Simulation summary

Calculations on BaFe2(PO4)2 (space group P1) with r2SCAN+U yield a vibrational entropy at 50 K of 20 J/(mol K), a vibrational entropy at 100 K of 66 J/(mol K), a vibrational entropy at 200 K of 164 J/(mol K), a vibrational entropy at 298 K of 244 J/(mol K), a vibrational entropy at 600 K of 425 J/(mol K) and a vibrational entropy at 1000 K of 578 J/(mol K).

Calculations on LaCoIrO6 (space group P312) with r2SCAN+U yield a vibrational entropy at 50 K of 16.2 J/(mol K), a vibrational entropy at 100 K of 48.6 J/(mol K), a vibrational entropy at 200 K of 115.2 J/(mol K), a vibrational entropy at 298 K of 175.5 J/(mol K), a vibrational entropy at 600 K of 308.7 J/(mol K) and a vibrational entropy at 1000 K of 417.6 J/(mol K).

Calculations on BaYAuTe3 (space group P21/m) with r2SCAN+rVV10 yield a vibrational entropy at 50 K of 72.0 J/(mol K), a vibrational entropy at 100 K of 147.6 J/(mol K), a vibrational entropy at 200 K of 242.4 J/(mol K), a vibrational entropy at 298 K of 300.0 J/(mol K), a vibrational entropy at 600 K of 403.8 J/(mol K) and a vibrational entropy at 1000 K of 480.0 J/(mol K).

With r2SCAN, we obtain for Ra3In2O5Cl2 (space group I4/mmm) a vibrational entropy at 50 K of 50 J/(mol K), a vibrational entropy at 100 K of 142 J/(mol K), a vibrational entropy at 200 K of 287 J/(mol K), a vibrational entropy at 298 K of 389 J/(mol K), a vibrational entropy at 600 K of 586 J/(mol K) and a vibrational entropy at 1000 K of 736 J/(mol K).